Simulation summary

We ran r²SCAN with HSE06 band edges on B3 BeSe and found that its p-type Fermi-level pinning energy relative to the valence band maximum is -0.70 eV and its depth of the n-type pinning level below EC is 0.38 eV. When Ti3MoMn4 (space group P4/mmm) is calculated with r2SCAN, the net magnetization is 0.00 μ_B/atom. We ran r²SCAN+U on triclinic Li1 O6 V3 (space group P1, No. 1) and found that its nearest-neighbour V–O distance is 1.77 angstrom and its nearest-neighbour Li–O distance is 1.99 angstrom. When Ba3Mg2Zn4 (space group C2/m) is calculated with r2SCAN, the ε′(633 nm) is -6.2 and the Im(ε) at 633 nm is 7.9.